First-principles data

1. CaMgSiO4 (calcium magnesium orthosilicate) in Pnma: HSE06 calculated bandgap energy 6.66 eV
2. Fm-3m PaAs(100) on Cmc21 SrBi2Ta2O9(100): r2SCAN+rVV10 with HSE06 band edges (remark: this method failed a lab check: a barrier's change between two metals on one substrate) Schottky barrier to the conduction band 0.29 eV, Schottky barrier to the valence band 3.44 eV
3. BiCs in P212121: HSE06 calculated minimum direct energy gap 0.78 eV
4. InNi6Ta in P-6m2: r2SCAN D_calc 11.01 g/cm³, mean nearest-neighbour (NN) spacing 2.507 Å, lattice parameter along the a axis 5.186 Å, c-axis length 4.197 Å, average nearest-neighbor distance at the 12-coordinate In site 2.611 Å
5. Bi2Ba5P in P-1, neutral bismuth vacancy (V_{Bi}), cell size N_atoms = 32: rev-vdW-DF2 N(E) within ~0.4 eV of E_F 0.667 states/eV per atom
6. Ta4Ba3KO12 in Im-3m: r2SCAN net spin moment 0.00 Bohr magnetons per atom
7. ScWO4 in Cmmm: r2SCAN+U DOS effective mass m_d* of the conduction band 3.0 m₀, effective density of states in the conduction band at 300 K 1.3e+20 cm⁻³, spacing of the two lowest conduction bands in the spin channel of the CBM 0.00 eV, hole effective mass 1.6 m₀, valence-band density-of-states effective mass 9.9 m₀, N_V (300 K) 7.8e+20 cm⁻³
8. IrSc6Ge2 in P-62m: r2SCAN ε_2 at 0.5 eV excluding the intraband (Drude) term 32, ε_2 at 0.75 eV excluding the intraband (Drude) term 35, ε_2 at 1 eV excluding the intraband (Drude) term 37, ε_2 at 1.25 eV excluding the intraband (Drude) term 32, ε_2 at 1.5 eV excluding the intraband (Drude) term 22, ε_2 at 2 eV excluding the intraband (Drude) term 12